Crystal	Symmetry	Case	Theory	Remark	Result
Lu2O4Zn	C2/m	-	r²SCAN	-	second-order elastic constant C11 257 GPa; second-order elastic constant C12 120 GPa; second-order elastic constant C13 88.2 GPa; second-order elastic constant C22 209 GPa; second-order elastic constant C23 87.8 GPa; second-order elastic constant C33 241 GPa
BaLaInSe4	P21/m	-	r²SCAN+rVV10	-	In–Se nearest-neighbor distance 2.53 Å; La–Se nearest-neighbor distance 3.02 Å; Ba–Se nearest-neighbor distance 3.13 Å
titanium orthosilicate	I4_1/a	+4.5% uniaxial strain parallel to [110]	GGA-PBEsol	-	V/N 8.9 Å3/atom
Ba3ScAl2O8	C2/m	-	r²SCAN	-	computed band-gap energy 1.00 eV
YAu2Si	Cmcm	-	r²SCAN	-	net spin moment 0.00 μ_B/atom
Au7Sn	C2/m	-	r²SCAN	-	lightness (L*) 87; CIE a* 1; b* 12; CIELAB chroma 12
Mg3N4SrTi	I4_1/a	-	r²SCAN	-	effective mass of conduction electrons within the a–b plane 0.67 m₀; me*[001] 3.1 m₀
F6InTl3	Fm-3m	-	HSE	-	computed band-gap energy 3.66 eV
LiSr2AgP2	P-6m2	-	GGA-PBEsol	doubtful	mean electronic dielectric constant ε∞ 11.24; mean long-wavelength refractive index 3.352
Rh2ZrAl	I4/mmm	-	r²SCAN	-	wavelength of the reflectance dip 470 nm; reflectance at the dip minimum 39 %
AgPtSr5	P2_1/m	-	r²SCAN	-	average Bader volume of Sr 33.6 Å3; average Bader volume of Pt 54.6 Å3; average Bader volume of Ag 57.7 Å3
C28H22Cd3O20P4	P-1	-	r²SCAN+rVV10	-	formation energy per atom -0.74 eV atom⁻¹
GeO6PaSc	P-31c	-	r²SCAN shifted to the HSE06 gap	-	n(0) 2.03; ion-clamped dielectric constant 4.12; index of refraction at 589 nm 2.07; long-wavelength birefringence 0.022; birefringence at 589 nm 0.022; Abbe's number 37
Cs2RuBr2Cl4	I4/mmm	-	r²SCAN+rVV10	-	energy separation to the next valence band of the same spin 0.48 eV
GaIr3Na4S8	R-3m	-	r²SCAN shifted to the HSE06 gap	-	computed absorption onset energy minus bandgap 0.04 eV; photon energy hν at the 10 per micron onset of direct absorption 2.99 eV; linear absorption coefficient (direct transitions, 589 nm) 0.00 per μm; ideal PCE at 0.5 μm absorber thickness (direct transitions only) 14.9 %
CuS2Y	P2_12_12_1	-	r²SCAN	-	linear thermal expansion coefficient αa at room temperature -3.3 ppm/K; αb (300 K) 29.0 ppm/K; αc(300 K) 19.5 ppm/K
MoNb3W	C2/m	-	r²SCAN	-	formation energy per atom -0.08 eV atom⁻¹
AuBr5Li4	R3m	-	r²SCAN	-	V/N 25.9 Å3/atom
Br6CaLiY	P-31c	O substituting for Br	HSE	-	E(-/+) - E_VBM 0.94 eV; E_CBM - E(-/+) 4.28 eV
a-Ge16Te84	-	-	r²SCAN with HSE06's shift	a learned potential made the glass; this method failed a lab check: Tauc gap, between like materials	computed optical gap E_opt from Tauc extrapolation 0.576 eV
AlCuMg2Pd2Y3	Amm2	-	r²SCAN	-	main component Vzz of the EFG tensor at Mg -0.46 ×10²¹ V/m²; (Vxx − Vyy)/Vzz at the Mg site 0.33; magnitude of the Mg quadrupole coupling constant 2.21 MHz; highest Mg NQR frequency 0.649 MHz; main component Vzz of the EFG tensor at Pd 11.2 ×10²¹ V/m²; (Vxx − Vyy)/Vzz at the Pd site 0.92
BaIr2Ru	R3m	with the lattice vectors of BaIr2Ni	r²SCAN	-	lowest Γ-point phonon frequency excluding acoustic modes (imaginary reported as negative) 53.49 cm^-1
LaMoO4	Cmcm	-	r²SCAN+U shifted to the HSE06 gap	-	na(589 nm) 2.26; nb(589 nm) 2.24; index of refraction for c-polarized light (589 nm) 2.19
Cu2InTe3	Imm2	-	r²SCAN+rVV10	-	Cu–Te nearest-neighbor distance 2.54 Å; In–Te nearest-neighbor distance 2.79 Å